At the r²SCAN+U level, As2 Co2 Ni1 O8 (Cmce) shows a volume of the unit cell of 561.1 Å³ and a number of atoms in the cell of 52.
At the PBE+D3 level, C1 Cr2 Ga1 (P63/mmc) shows a unit cell volume of 86.96 Å³, a number of formula units Z of 2 and a volume per atom of 10.87 Å³.
According to WC, Be7 Cd1 S5 Se3 (P3m1) has a unit cell volume of 262.7 Å³ and a number of formula units Z of 1.
At the PET-OMat-S (machine-learned potential) level, Ba1 Si1 Sr1 (P42/mmc) shows a conventional cell volume of 240.9 Å³ and a number of atoms in the cell of 6.
According to GGA-PBEsol, YAl3O6 (R-3) has a cell volume V (hexagonal axes, Z = 3) of 328.3 Å³.
At the r2SCAN meta-GGA level, Ba3CdTa2O9 (P-3m1) shows a unit cell volume (15 atoms) of 218.2 Å³.
At the r2SCAN meta-GGA level, Heusler-type Mn3Si shows a unit cell volume of 179.8 Å³ and a number of formula units Z of 4.
According to GGA-PBE, ScCu2 (I4/mmm) has a volume of the conventional unit cell of 90.78 Å³ and a number of atoms in the cell of 6.